Simulation summary

Compound  Symmetry  Functional  Elastic constant C13 [GPa]  Elastic constant C33 [GPa]  Elastic constant C44 [GPa]  Poisson's ratio (Hill average)
LaH2Br  R-3m, no. 166  rVV10  11.91  43.78  10.89  0.253